First-principles data

amorphous cobalt-iron-boron-phosphorus (58 at.% Co, 5 at.% Fe, 12 at.% B and 25 at.% P) by r2SCAN (remark: a learned potential made the glass) → S_vib(300 K) 2.85 k_B per atom, zero-point energy (ZPE) 51.2 meV/atom
glassy Al23.3Hf18.3O32.1N26.3 by r2SCAN+rVV10 (remark: a learned potential made the glass) → S_vib(300 K) 1.98 k_B per atom, zero-point energy (ZPE) 80.5 meV/atom
glassy Zn19.5Si11.3W6.8O62.4 by r2SCAN+rVV10 (remark: a learned potential made the glass) → S_vib(300 K) 2.42 k_B per atom, zero-point energy (ZPE) 78.2 meV/atom
glassy germanium-antimony-selenium (31 at.% Ge, 33 at.% Sb and 36 at.% Se) by r2SCAN+rVV10 (remark: a learned potential made the glass) → S_vib(300 K) 5.09 k_B per atom, zero-point energy (ZPE) 24.1 meV/atom
glassy Ti30.6Mg4.2O65.3 by r2SCAN+rVV10 (remark: a learned potential made the glass) → S_vib(300 K) 2.03 k_B per atom, zero-point energy (ZPE) 74.6 meV/atom
glassy ITZO (Zn:Sn:In = 58:26:16) by r2SCAN+rVV10 (remark: a learned potential made the glass) → S_vib(300 K) 2.68 k_B per atom, zero-point energy (ZPE) 61.2 meV/atom
amorphous cobalt-tantalum-silicon (74 at.% Co, 10 at.% Ta and 16 at.% Si) by r2SCAN (remark: a learned potential made the glass; some cells are partly ordered) → S_vib(300 K) 3.49 k_B per atom, zero-point energy (ZPE) 39.1 meV/atom
glassy germanium-arsenic-tellurium (25 at.% Ge, 24 at.% As and 51 at.% Te) by r2SCAN+rVV10 (remark: a learned potential made the glass) → S_vib(300 K) 5.35 k_B per atom, zero-point energy (ZPE) 22.7 meV/atom
glassy In16.6Sn11.2Si6.1Ge2.2O63.9 by r2SCAN+rVV10 (remark: a learned potential made the glass) → S_vib(300 K) 2.38 k_B per atom, zero-point energy (ZPE) 72.2 meV/atom
glassy Bi14.5W12.6Te4.4O68.5 by r2SCAN+rVV10 (remark: a learned potential made the glass) → S_vib(300 K) 3.07 k_B per atom, zero-point energy (ZPE) 63.4 meV/atom
glassy Hf29.3Lu6.4Al4.4O29.9N29.9 by r2SCAN+rVV10 (remark: a learned potential made the glass) → S_vib(300 K) 2.50 k_B per atom, zero-point energy (ZPE) 68.1 meV/atom
glassy SiN1.222 (mass density 3.076 g cm⁻³) by r2SCAN+rVV10 (remark: a learned potential made the glass) → S_vib(300 K) 1.20 k_B per atom, zero-point energy (ZPE) 108 meV/atom
glassy Ge7.3Te26O66.7 by r2SCAN+rVV10 (remark: a learned potential made the glass) → S_vib(300 K) 2.74 k_B per atom, zero-point energy (ZPE) 65.3 meV/atom
glassy Si12.6Al12.2Ti7.7P2.4O65 by r2SCAN+rVV10 (remark: a learned potential made the glass) → S_vib(300 K) 1.78 k_B per atom, zero-point energy (ZPE) 94.2 meV/atom
glassy Hf29.6Lu4.4O65.9 by r2SCAN+rVV10 (remark: a learned potential made the glass) → S_vib(300 K) 2.51 k_B per atom, zero-point energy (ZPE) 66.3 meV/atom
amorphous Zn53In34Al13 oxide by r2SCAN+rVV10 (remark: a learned potential made the glass) → S_vib(300 K) 2.63 k_B per atom, zero-point energy (ZPE) 63.0 meV/atom
amorphous Ga13Se87 by r2SCAN+rVV10 (remark: a learned potential made the glass) → S_vib(300 K) 5.16 k_B per atom, zero-point energy (ZPE) 25.3 meV/atom
amorphous tantalum-niobium-palladium-boron (62 at.% Ta, 23 at.% Nb, 7 at.% Pd and 8 at.% B) by r2SCAN (remark: a learned potential made the glass) → S_vib(300 K) 4.40 k_B per atom, zero-point energy (ZPE) 30.3 meV/atom
glassy B0.6N0.4:H (5 at.% H, mass density 3.420 g cm⁻³) by r2SCAN+rVV10 (remark: a learned potential made the glass; the glass is under strong stress) → S_vib(300 K) 0.494 k_B per atom, zero-point energy (ZPE) 166 meV/atom
glassy germanium-tellurium-selenium (35 at.% Ge, 46 at.% Te and 19 at.% Se) by r2SCAN+rVV10 (remark: a learned potential made the glass) → S_vib(300 K) 5.38 k_B per atom, zero-point energy (ZPE) 22.7 meV/atom
glassy Si19.3Al14.4Ca10.1O28.1N28.1 by r2SCAN+rVV10 (remark: a learned potential made the glass) → S_vib(300 K) 1.66 k_B per atom, zero-point energy (ZPE) 93.8 meV/atom
glassy silicon-arsenic-selenium (45 at.% Si, 25 at.% As and 30 at.% Se) by r2SCAN+rVV10 (remark: a learned potential made the glass) → S_vib(300 K) 3.64 k_B per atom, zero-point energy (ZPE) 43.0 meV/atom
amorphous Sn44Al35In21 oxide by r2SCAN+rVV10 (remark: a learned potential made the glass) → S_vib(300 K) 2.16 k_B per atom, zero-point energy (ZPE) 74.4 meV/atom
glassy SiC1.857 (mass density 2.462 g cm⁻³) by r2SCAN+rVV10 (remark: a learned potential made the glass) → S_vib(300 K) 1.20 k_B per atom, zero-point energy (ZPE) 115 meV/atom